First-principles data

crystal	symmetry	functional	result
ScMg₄ intermetallic	I4/m, No. 87	r2SCAN meta-GGA	unit-cell volume 230.0 Å³; number of formula units Z 2; volume per atom 23.00 Å³
rock salt scandium mononitride	Fm3̄m, No. 225	PW91	unit cell volume 91.34 Å³; number of formula units Z 4; volume per atom 11.42 Å³